Calculated properties

According to DFT-LDA, Cd2EuSb2 (P-3m1, no. 164) has a net moment per formula unit of 6.95 μB. According to BLYP, Al2MnO4 spinel (remark: in its own antiferromagnetic order) has a net moment per formula unit of 0.00 μB. According to vdW-DF-cx, SnVS4 (P2_1/c, no. 14) (remark: another spin order may be lower) has a net moment per formula unit of 1.1 μB. At the DFT (PBEsol) level, NbRuBa2O6 (I4/mmm, no. 139) (remark: another spin order may be lower) shows a net moment per formula unit of 0.99 μB. According to revTPSS, La2Os (Pnma) has a net moment per formula unit of 0.00 μB. According to DFT (r2SCAN), Sn3NiZr2Hf3 (P6_3/mcm, no. 193) has a net moment per formula unit of 0.00 μB. At the r²SCAN+rVV10 level, CdSr2P2 (Cmc2_1, no. 36) shows a net moment per formula unit of 0.00 μB. At the DFT (r2SCAN) level, Zr2GaScNaN5 (P3m1, no. 156) shows a net moment per formula unit of 0.00 μB. According to DFT (r2SCAN), GaFe2 (P-3m1, no. 164) has a net moment per formula unit of 4.99 μB. According to DFT (PBE), Zn2CaAs2 (P-3m1, no. 164) has a net moment per formula unit of 0.00 μB. At the hybrid DFT (HSE06) level, Sn3FeCa (I4mm, no. 107) shows a net moment per formula unit of 1.99 μB. At the DFT (r2SCAN) level, Ga4Co5Sb2 (C2/m, no. 12) shows a net moment per formula unit of 0.00 μB. At the r²SCAN+U+rVV10 level, FeFr2Cl6 (Fm-3m, no. 225) shows a net moment per formula unit of 4.00 μB. At the r²SCAN+rVV10 level, VNiTe2 (Cmce, no. 64) shows a net moment per formula unit of 0.00 μB. According to DFT (r2SCAN), Li4Zr3S8 (R-3m) has a net moment per formula unit of 0.00 μB. According to r²SCAN+U+rVV10, Mn2O3 (Pbcn, no. 60) has a net moment per formula unit of 0.00 μB. According to DFT (r2SCAN), RbBa3Ir6O19 (P21) has a net moment per formula unit of 0.00 μB. At the DFT (r2SCAN) level, IrSrO3 (Cmcm, no. 63) shows a net moment per formula unit of 0.00 μB. According to DFT (PBEsol), Ag2Cu2Rh3 (I4/mmm, no. 139) has a net moment per formula unit of 0.29 μB. According to DFT (r2SCAN), RuSi31 (I-43m) has a net moment per formula unit of 0.00 μB. According to DFT (r2SCAN), Ni15NbSb4 (P4/mmm, no. 123) (remark: the magnetic order is undecided) has a net moment per formula unit of 2.24 μB. According to DFT (r2SCAN), Pb3La9C2 (P-3m1, no. 164) (remark: the magnetic order is undecided) has a net moment per formula unit of 1.87 μB. At the DFT (PBE) level, CuNi (Pmmn, no. 59) shows a net moment per formula unit of 0.29 μB. According to r²SCAN+U, V2CoO6 (C2, no. 5) has a net moment per formula unit of 0.00 μB. At the DFT (r2SCAN) level, PdCo (Pmmn, no. 59) (remark: another spin order may be lower) shows a net moment per formula unit of 2.29 μB. According to DFT (r2SCAN), Rh2ZnO5 (Pnma, no. 62) (remark: the magnetic order is undecided) has a net moment per formula unit of 0.00 μB. At the r²SCAN+U level, Cu12SrBaO8 (P3_121, no. 152) shows a net moment per formula unit of 0.00 μB. According to r²SCAN+rVV10, MgSO4·4H2O (P1, no. 1) has a net moment per formula unit of 0.00 μB. At the DFT (r2SCAN) level, Ga3Ru4Ge (Pmmm, no. 47) shows a net moment per formula unit of 0.00 μB. At the DFT (PBEsol) level, NiFe3B2 (Cmcm, no. 63) (remark: another spin order may be lower) shows a net moment per formula unit of 5.38 μB. According to DFT (r2SCAN), Fe2PbNaO6 (P312, no. 149) (remark: the magnetic order is undecided) has a net moment per formula unit of 3.0 μB. At the DFT (r2SCAN) level, Ga2Ir3Y (P6mm, no. 183) shows a net moment per formula unit of 0.00 μB.